We ran r2SCAN meta-GGA on Au5CdSi (P4/mmm) and found that its root-mean-square Fermi velocity is 10.96 10⁵ m/s, its plasma frequency along a is 7.18 eV, its plasma frequency along b is 7.18 eV and its plasma frequency along c is 7.31 eV.